First-principles data

Crystal, Space group, Method, Result
Br9 Cu2 Ni1 Tl3, "P-3m1, trigonal", r2SCAN+U+rVV10, main component V_zz of the EFG tensor at Cu 0.09 ×10²¹ V/m²; (V_xx − V_yy)/V_zz at the Cu site 0.00; Cu quadrupolar coupling magnitude 0.485 MHz; position of the highest-frequency peak in the copper NQR spectrum 0.243 MHz; main component V_zz of the EFG tensor at Ni 0.01 ×10²¹ V/m²
Ag1 As3 La2 Pt4, "P-4m2, tetragonal", r²SCAN, main component V_zz of the EFG tensor at La 0.78 ×10²¹ V/m²; (V_xx − V_yy)/V_zz at the La site 0.94; La quadrupolar coupling magnitude 3.89 MHz; position of the highest-frequency peak in the lanthanum NQR spectrum 0.754 MHz; main component V_zz of the EFG tensor at Ag 4.76 ×10²¹ V/m²; (V_xx − V_yy)/V_zz at the Ag site 0.00
Al1 Hf2 Sc2, "Cmcm, orthorhombic", r²SCAN, main component V_zz of the EFG tensor at Al 0.69 ×10²¹ V/m²; (V_xx − V_yy)/V_zz at the Al site 0.21; Al quadrupolar coupling magnitude 2.45 MHz; position of the highest-frequency peak in the aluminum NQR spectrum 0.729 MHz
Ni2 Pt1 Rh1 Si2, "P4mm, tetragonal", r²SCAN, main component V_zz of the EFG tensor at Ni 1.89 ×10²¹ V/m²; (V_xx − V_yy)/V_zz at the Ni site 0.55; Ni quadrupolar coupling magnitude 7.39 MHz; position of the highest-frequency peak in the nickel NQR spectrum 3.88 MHz; main component V_zz of the EFG tensor at Rh -3.87 ×10²¹ V/m²; (V_xx − V_yy)/V_zz at the Rh site 0.00
F6 K1 Si1 Tl1, "P312, trigonal", r²SCAN, main component V_zz of the EFG tensor at Si 0.113 ×10²¹ V/m²; (V_xx − V_yy)/V_zz at the Si site 0.00; main component V_zz of the EFG tensor at F 12.1 ×10²¹ V/m²; (V_xx − V_yy)/V_zz at the F site 0.12
As4 Ba1 Ca6 O17, "R-3m, rhombohedral", r²SCAN, main component V_zz of the EFG tensor at Ba 18.1 ×10²¹ V/m²; (V_xx − V_yy)/V_zz at the Ba site 0.00; Ba quadrupolar coupling magnitude 103 MHz; position of the highest-frequency peak in the barium NQR spectrum 51.7 MHz; main component V_zz of the EFG tensor at Ca 2.91 ×10²¹ V/m²; (V_xx − V_yy)/V_zz at the Ca site 0.24
BaY4Zn5, P4/mmm, r²SCAN, main component V_zz of the EFG tensor at Ba -17.0 ×10²¹ V/m²; (V_xx − V_yy)/V_zz at the Ba site 0.00; Ba quadrupolar coupling magnitude 97.2 MHz; position of the highest-frequency peak in the barium NQR spectrum 48.6 MHz
Ce2 Hf1 N6 Np1, "P21/c, monoclinic", r²SCAN, main component V_zz of the EFG tensor at Hf 10.7 ×10²¹ V/m²; (V_xx − V_yy)/V_zz at the Hf site 0.84; Hf quadrupolar coupling magnitude 871 MHz; position of the highest-frequency peak in the hafnium NQR spectrum 172 MHz
Au1 Ge4 La2 Zn3, "P-4m2, tetragonal", r²SCAN, main component V_zz of the EFG tensor at La 1.85 ×10²¹ V/m²; (V_xx − V_yy)/V_zz at the La site 0.82; La quadrupolar coupling magnitude 9.23 MHz; position of the highest-frequency peak in the lanthanum NQR spectrum 1.84 MHz
Li4 O6 Pb1 Ti1, "C2, monoclinic", r²SCAN, main component V_zz of the EFG tensor at Pb 7.43 ×10²¹ V/m²; (V_xx − V_yy)/V_zz at the Pb site 0.44; main component V_zz of the EFG tensor at Ti 0.49 ×10²¹ V/m²; (V_xx − V_yy)/V_zz at the Ti site 0.86; Ti quadrupolar coupling magnitude 2.92 MHz; position of the highest-frequency peak in the titanium NQR spectrum 0.577 MHz
Cu1 Mg1 Se3 Y1, "Cmcm, orthorhombic", r²SCAN, main component V_zz of the EFG tensor at Mg -0.67 ×10²¹ V/m²; (V_xx − V_yy)/V_zz at the Mg site 0.11; Mg quadrupolar coupling magnitude 3.23 MHz; position of the highest-frequency peak in the magnesium NQR spectrum 0.967 MHz
Cr2 Ge1 O6 Zn1, "R3, rhombohedral", r2SCAN+U, main component V_zz of the EFG tensor at Zn 5.91 ×10²¹ V/m²; (V_xx − V_yy)/V_zz at the Zn site 0.00; Zn quadrupolar coupling magnitude 17.4 MHz; position of the highest-frequency peak in the zinc NQR spectrum 5.23 MHz; main component V_zz of the EFG tensor at Ge 2.52 ×10²¹ V/m²; (V_xx − V_yy)/V_zz at the Ge site 0.00